First-principles data

compound, space group, method, result
PdV8, #139, PET-OMat-S (machine-learned potential), volume of the conventional unit cell (Z = 2) 245.3 Å³; volume per atom 13.63 Å³
cubic In2Ge2O7, -, HSEsol, volume of the conventional unit cell 898.5 Å³; number of atoms in the cell 88; volume per atom 10.21 Å³
Yb4SiSe3, #65, r²SCAN, volume of the conventional unit cell 396.2 Å³; number of atoms in the cell 16
SnAlTi4C2, #187, PET-OMat-S (machine-learned potential), volume of the conventional unit cell 116.3 Å³; number of formula units Z 1; volume per atom 14.54 Å³
Ag4Au2TaNbSe3S5, Pm, GGA-PBEsol, volume of the conventional unit cell 424.4 Å³; number of atoms in the cell 16
AgIn2Se3I, P1, PET-MAD-S 1.6 (machine-learned potential), volume of the conventional unit cell 219.1 Å³; number of formula units Z 1; volume per atom 31.30 Å³
Bi2InKFr2, #72, r²SCAN+rVV10, volume of the conventional unit cell (Z = 4) 1082 Å³
Mn3Co2O8, #160, r²SCAN+U, volume of the conventional unit cell (hexagonal axes) 420.8 Å³; number of formula units Z 3
AlLi4SbO6, #5, r²SCAN+U, volume of the conventional unit cell 212.9 Å³; number of formula units Z 2; volume per atom 8.870 Å³
Al4Se3S, #156, PET-OMAD-S+D3(BJ) (machine-learned potential), volume of the conventional unit cell 180.2 Å³; number of atoms in the cell 8
Ga2Ni3IrCo2, #115, r²SCAN, volume of the conventional unit cell 94.39 Å³; number of atoms in the cell 8; volume per atom 11.80 Å³
WZr3, #71, GGA-PBEsol, volume of the conventional unit cell 162.4 Å³; number of formula units Z 2; volume per atom 20.30 Å³